Calculated properties

melt-quenched amorphous Al0.52Si0.35Hf0.13O1.74
functional: r²SCAN+rVV10
remark: a learned potential made the glass
harmonic vibrational heat capacity per unit mass at 500 K: 0.745 J/g·K
harmonic vibrational heat capacity per unit mass at 600 K: 0.787 J/g·K

melt-quenched amorphous Si0.54B0.21Al0.16Y0.09OxNy (N/(N+O) = 0.47)
functional: r²SCAN+rVV10
remark: a learned potential made the glass
harmonic vibrational heat capacity per unit mass at 500 K: 0.919 J/g·K
harmonic vibrational heat capacity per unit mass at 600 K: 0.983 J/g·K

amorphous Fe80B15Cr5
functional: r²SCAN
remark: a learned potential made the glass
harmonic vibrational heat capacity per unit mass at 500 K: 0.486 J/g·K
harmonic vibrational heat capacity per unit mass at 600 K: 0.494 J/g·K

melt-quenched amorphous Si0.6C0.27N0.13 (ρ = 2.200 g/cm³)
functional: r²SCAN+rVV10
remark: a learned potential made the glass
harmonic vibrational heat capacity per unit mass at 500 K: 0.957 J/g·K
harmonic vibrational heat capacity per unit mass at 600 K: 1.00 J/g·K

melt-quenched amorphous Si0.91B0.09OxNy (N/(N+O) = 0.85)
functional: r²SCAN+rVV10
remark: a learned potential made the glass
harmonic vibrational heat capacity per unit mass at 100 K: 0.166 J/g·K
harmonic vibrational heat capacity per unit mass at 150 K: 0.317 J/g·K
harmonic vibrational heat capacity per unit mass at 200 K: 0.460 J/g·K
harmonic vibrational heat capacity per unit mass at 250 K: 0.588 J/g·K
harmonic vibrational heat capacity per unit mass at room temperature: 0.697 J/g·K
harmonic vibrational heat capacity per unit mass at 400 K: 0.863 J/g·K

melt-quenched amorphous Al0.61Mg0.23B0.16OxNy (N/(N+O) = 0.47)
functional: r²SCAN+rVV10
remark: a learned potential made the glass
harmonic vibrational heat capacity per unit mass at 100 K: 0.233 J/g·K
harmonic vibrational heat capacity per unit mass at 150 K: 0.414 J/g·K
harmonic vibrational heat capacity per unit mass at 200 K: 0.575 J/g·K
harmonic vibrational heat capacity per unit mass at 250 K: 0.708 J/g·K
harmonic vibrational heat capacity per unit mass at room temperature: 0.815 J/g·K
harmonic vibrational heat capacity per unit mass at 400 K: 0.966 J/g·K

melt-quenched amorphous Si0.54Ge0.27Al0.19O1.905
functional: r²SCAN+rVV10
remark: a learned potential made the glass; the cells have voids
harmonic vibrational heat capacity per unit mass at 100 K: 0.250 J/g·K
harmonic vibrational heat capacity per unit mass at 150 K: 0.381 J/g·K
harmonic vibrational heat capacity per unit mass at 200 K: 0.488 J/g·K
harmonic vibrational heat capacity per unit mass at 250 K: 0.576 J/g·K
harmonic vibrational heat capacity per unit mass at room temperature: 0.649 J/g·K
harmonic vibrational heat capacity per unit mass at 400 K: 0.758 J/g·K

melt-quenched amorphous Hf0.8Y0.12Sr0.08OxNy (N/(N+O) = 0.06)
functional: r²SCAN+rVV10
remark: a learned potential made the glass
harmonic vibrational heat capacity per unit mass at 500 K: 0.333 J/g·K
harmonic vibrational heat capacity per unit mass at 600 K: 0.343 J/g·K